Simulation summary

compound	space group	case	functional	remark	result
tetragonal MgF2	-	Sc atom occupying a Mg lattice site, in the growth limit that most favours this defect	r²SCAN with HSE06 band edges	-	defect formation enthalpy with the Fermi energy at midgap -1.79 eV
RaFe2Cl8	P-1	-	r²SCAN+U+rVV10	-	convex hull distance ΔE_hull 32 meV atom⁻¹; ρ 3.16 g/cm3; SOC-corrected formation energy -1.523 eV atom⁻¹
AgIn5Hf2(BO3)8(0001) surface	R-3, no. 148	-	DFT (r2SCAN)	-	surface ionization potential 5.8 eV
Ag5In2O6	P-31m, no. 162	-	DFT (r2SCAN)	-	net magnetic moment μ 0.0 μB/atom
La2NiGa3	Cm, no. 8	-	DFT (r2SCAN)	-	formation energy from the elements -0.6 eV atom⁻¹
Ba4MnRuO8	Cmmm, no. 65	-	r²SCAN+U shifted to the HSE06 gap	-	a-axis refractive index at 589 nm 2.44; refractive index nb at 589 nm 2.41; refractive index for 589 nm light polarised parallel to the c-axis 2.44
Na2MnTe3	C2/m, no. 12	-	hybrid DFT (HSE06)	-	calculated bandgap energy 0.0 eV
Pd3Cu3Zn2	Pmmm, no. 47	-	DFT (r2SCAN)	-	average Bader charge of Pd -0.41 e; average Bader charge of Cu 0.10 e; average Bader charge of Zn 0.46 e
V3B4(001) [Immm] deposited on VFeSb(110) [F-43m]	-	-	r²SCAN+rVV10	this method failed a lab check: work of separation	separation work 4.06 J/m^2
Ca2CdBiSb	Cmc21, no. 36	-	r²SCAN+rVV10	-	convex hull distance ΔE_hull 0.0 meV atom⁻¹; atomization energy per atom 3.11 eV atom⁻¹; ρ 5.81 g/cm3; SOC-corrected formation energy -0.876 eV atom⁻¹
Ca2BeSi2O7	P-421m	-	DFT (r2SCAN)	signs depend on the cell's orientation	nonlinear optical coefficient d14 -0.09 pm/V
Mg3BN3	P4/mmm	at 600 K	DFT (r2SCAN)	-	median mean free path of heat-carrying phonons 5.3 nm; thermal-conductivity-weighted median phonon group velocity 4.6 km/s; κ-weighted median phonon relaxation time 1.2 ps
Ba3WO6	P-1, no. 2	for T = 300 K	DFT (r2SCAN)	-	percentage ratio of third-order to harmonic forces under classical thermal sampling 17; percentage of the inverse lifetime of heat-carrying phonons due to four-phonon collisions 13; percentage of κ_lat carried by phonon coherences 37
TiSe(10-10) [P63/mmc] deposited on PdTe(10-11) [P63/mmc]	-	-	r²SCAN+rVV10	-	separation work 1.18 J/m^2; shortest interfacial contact distance 2.45 Å; contact potential difference (CPD) -0.87 eV
P42/mnm MgF2(100) on R-3m LiRhO2(10-14), fit 2	-	-	r²SCAN+rVV10 with HSE06 band edges	-	valence band offset Ev(film) − Ev(substrate) -5.12 eV; conduction band offset Ec(film) − Ec(substrate) 1.13 eV
hexagonal perovskite Ba5Ta4O15	-	at the r2SCAN geometry	GLLB-SC	-	calculated direct band gap 5.38 eV
hcp Ru	P63/mmc	+3% uniaxial strain along [0001], other dimensions held	MACE-MPA-0 (machine-learned potential)	-	min. optical phonon freq. at Γ (imag. as negative) 143.6 1/cm
NiSi2/Si(001) interface, with interfacial Er	-	-	r²SCAN with HSE06 band edges	this method failed its lab check; 4f levels left out	ΦBn -0.02 eV; ΦBp 1.14 eV
BeZnGeSiAs4	I-4, no. 82	-	hybrid DFT (HSE06)	-	calculated bandgap energy 1.3 eV
TiSnF6	C2/c	electrons	HSE06 with spin–orbit coupling	The electrons are so heavy that they may hop rather than move in bands, which the calculation assumes	peak τ-scaled power factor σS²/τ at room temperature 4.0 ×10¹⁰ W/(m K² s); peak τ-scaled power factor σS²/τ at 600 K 4.5 ×10¹⁰ W/(m K² s)
KF(100) [Fm-3m] deposited on GeF2(100) [P212121]	-	-	r²SCAN+rVV10	-	separation work 0.205 J/m^2; shortest interfacial contact distance 1.99 Å; interfacial dipole shift -1.31 eV
Ba3Pd8Ag	R3m, no. 160	-	DFT (r2SCAN)	-	nearest-neighbour spacing d(Pd–Pd) 2.73 Å; Pd–Ag nearest-neighbor distance 2.96 Å; Ba–Pd nearest-neighbor distance 3.11 Å
Sc7Sn3	Immm, no. 71	-	DFT (r2SCAN)	-	second-order elastic constant C11 121 GPa; second-order elastic constant C12 38.0 GPa; second-order elastic constant C13 66.6 GPa; second-order elastic constant C22 144 GPa; second-order elastic constant C23 22.7 GPa; second-order elastic constant C33 136 GPa
Tl2Al2O(PO4)2	P-1, no. 2	-	DFT (r2SCAN)	-	convex hull distance ΔE_hull 18 meV atom⁻¹; atomization energy per atom 5.40 eV atom⁻¹; ρ 4.82 g/cm3; SOC-corrected formation energy -2.460 eV atom⁻¹
La2Lu2SiGeO	I4mm, no. 107	superlattice with a 1 + 1 repeat	SevenNet-l3i5 (machine-learned potential)	-	formation energy from the elements -1.5 eV atom⁻¹
Mg2GeSiN4	Pmn21	-	DFT (r2SCAN)	doubtful	orientationally averaged effective hole mass (harmonic average) 1.430 m_0
CsCuS6	P-1, no. 2	-	r²SCAN+rVV10	-	second-order elastic constant C45 -0.4 GPa; second-order elastic constant C46 0.0 GPa; second-order elastic constant C56 -0.2 GPa
Fr2NaLuBr6	Fm-3m	-	r²SCAN+rVV10	-	me* (DOS) 4.0 m_0; 300 K effective density of conduction-band states NC 2e+20 cm⁻³; spacing of the two lowest CBs 0.00 eV; hole effective mass mp* 1.9 m_0; density-of-states mass md* for holes 7.3 m_0; effective density of states in the valence band at room temperature 4.9e+20 cm⁻³
Sc3GaN4	Pmmn	on the lattice of Sc3InN4	DFT (PBEsol)	-	calculated bandgap energy 0.4 eV
PdSbTe4	P2/m, no. 10	-	r²SCAN+rVV10	-	normalized first moment of the occupied Te 5s projected density of states about EF -11.53 eV; number of electrons in occupied 5p states per Te atom 4.1; normalized first moment of the occupied Te 5p projected density of states about EF -3.22 eV
Mg3Pd5Ag	P63/mcm, no. 193	-	DFT (r2SCAN)	-	resistivity–mean free path product along the worst axis 13.4 ×10⁻¹⁶ Ω m²
Sn3O4	P21/c, no. 14	for T = 600 K	r²SCAN+rVV10	-	lattice thermal conductivity (kL) 4.1 W/m·K; isotopically pure lattice thermal conductivity 4.2 W/m·K; lattice contribution to the thermal conductivity with 100 nm grains 2.8 W/m·K; thermal diffusivity of the lattice 1.7 mm²/s; volumetric specific heat at constant volume 2.41 MJ/(m³ K); specific-heat-weighted anharmonic phonon linewidth in percent of frequency 2.8